Simulation summary

tetragonal Cu$_7$Be$_6$ [P4/m] by r2SCAN → cell volume V 252.7 Å³, number of atoms in the cell 26, volume per atom 9.720 Å³
trigonal HfZrN$_2$ [P$\bar{3}$m1] by PET-OMat-S (machine-learned potential) → volume of the unit cell 142.7 Å³, number of formula units Z 3
rhombohedral Ga$_6$AlP$_3$As$_4$ [R3m] by GFN1-xTB (tight binding) → conventional cell volume (hexagonal axes) 965.4 Å³, number of atoms in the cell 42, volume per atom 22.99 Å³
tetragonal YPt$_6$Sb [P4/mmm] by r2SCAN+SOC → conventional cell volume (8 atoms) 134.8 Å³
cubic Na$_2$PtI$_6$ [Fm$\bar{3}$m] by PET-OMat-S (machine-learned potential) → unit-cell volume 1402 Å³, number of atoms in the cell 36
monoclinic SrSnS$_2$ [Cc] by rev-vdW-DF2 → unit cell volume (16 atoms) 425.9 Å³
rhombohedral IrPdPtAgO$_6$ [R3] by MS1 → conventional cell volume (hexagonal axes, Z = 3) 354.1 Å³
Na3Li4Cu18 [P4/mmm] by r2SCAN → unit cell volume 379.8 Å³, number of formula units Z 1, volume per atom 15.19 Å³
Co2HfTe3 [P21/m] by r2SCAN+rVV10 → cell volume V 293.2 Å³, number of formula units Z 2
CoSb3 [Im-3] by r2SCAN+D3 → unit cell volume (32 atoms) 729.9 Å³
hexagonal Zr$_3$Ir$_2$PdAl$_3$ [P$\bar{6}$2m] by SevenNet-l3i5 (machine-learned potential) → conventional cell volume 158.7 Å³, number of atoms in the cell 9
monoclinic InGaSe$_2$Te [Cm] by optB88-vdW → volume of the unit cell 546.2 Å³, number of formula units Z 4, volume per atom 27.31 Å³
tetragonal La$_2$PbSnSe$_6$ [I4/m] by MACE-MPA-0 (machine-learned potential) → conventional cell volume (Z = 2) 588.9 Å³
monoclinic Al$_2$Ga$_4$NP$_3$As$_2$ [Pm] by r2SCAN → unit-cell volume 232.5 Å³, number of formula units Z 1, volume per atom 19.37 Å³
half-Heusler TiIrSb [F$\bar{4}$3m] by LDA → cell volume 222.0 Å³, number of formula units Z 4
Re3MoS4Te4 [R3m] by PBEsol → cell volume V (hexagonal axes) 757.4 Å³, number of formula units Z 3
monoclinic In$_3$Ga$_5$Al$_2$As$_2$Sb$_8$ [Pm] by PBEsol → unit cell volume 583.4 Å³, number of formula units Z 1
NaCl-type sodium hydride by MACE-MPA-0 (machine-learned potential) → volume of the conventional unit cell 114.9 Å³, number of formula units Z 4, volume per atom 14.36 Å³
Ta5Co [C2/m] by r2SCAN → unit-cell volume (Z = 2) 202.4 Å³
orthorhombic ordered Sn$_{0.5}$Ge$_{0.5}$O$_2$ [Cmmm] by TPSS → unit cell volume (12 atoms) 132.5 Å³
NbSe2 [Pa-3] by HSE06+D3(BJ) → conventional cell volume (12 atoms) 246.3 Å³
TaTiN2 [Pmc21] by OFR2 → cell volume 99.13 Å³, number of formula units Z 2
cubic Tl$_3$TaS$_4$ [I$\bar{4}$3m] by PET-OMat-S (machine-learned potential) → conventional cell volume 484.0 Å³, number of atoms in the cell 16, volume per atom 30.25 Å³
rutile titanium dioxide by r2SCAN → unit cell volume 62.69 Å³, number of formula units Z 2
cubic Mg$_2$VO$_4$ [Fd$\bar{3}$m] by r2SCAN → unit-cell volume (Z = 8) 576.3 Å³
monoclinic Cu$_2$CdSnS$_2$Se$_2$ [C2] by PBEsol → conventional cell volume (Z = 2) 356.5 Å³
tetragonal Ti$_2$RuGe$_2$ [P4/mbm] by PET-OMat-S (machine-learned potential) → unit cell volume (10 atoms) 156.5 Å³
monoclinic HfPtSe$_4$ [C2/m] by LDA → volume of the unit cell (12 atoms) 259.6 Å³
triclinic C$_{12}$H$_{15}$F$_3$N$_4$O$_2$Sn [P$\bar{1}$] by r2SCAN+rVV10 → conventional cell volume (Z = 2) 679.3 Å³, volume per atom 9.180 Å³
orthorhombic V$_4$Mo$_2$Si$_5$ [Ibam] by r2SCAN → unit-cell volume (Z = 4) 576.0 Å³
orthorhombic W$_2$CrMoO$_{12}$ [Imm2] by PBE (remark: doubtful: it relaxed to a cell whose proportions differ from the given one's by over 8%) → unit cell volume 470.2 Å³, number of atoms in the cell 32
triclinic Mg$_2$Zn$_2$GeSi$_2$As$_6$S [P1] by r2SCANh → unit cell volume 314.9 Å³, number of formula units Z 1